First-principles data

Within r2SCAN, MnPt6Sn (P4/mmm, tetragonal) is found to have a Mn-site V_zz of 0.02 ×10²¹ V/m², a Sn-site V_zz of 1.40 ×10²¹ V/m² and a Sn quadrupolar asymmetry parameter η_Q of 0.00.
Within r2SCAN, ordered Hf0.5Ti0.5As (R3m, rhombohedral) is found to have a Hf-site V_zz of -4.15 ×10²¹ V/m², a Hf quadrupolar asymmetry parameter η_Q of 0.00, a magnitude of C_Q(Hf) of 338 MHz, a highest nuclear quadrupole resonance frequency of hafnium of 72.4 MHz, a Ti-site V_zz of -1.50 ×10²¹ V/m² and a Ti quadrupolar asymmetry parameter η_Q of 0.00.